HgCdAs4 in F222 was studied in vdW-DF3-opt2 (remark: doubtful: it includes the strain energy of another functional's geometry), where its energy of mixing from CdAs2 and HgAs2 in the I4122 structure equals 6.282 meV/atom.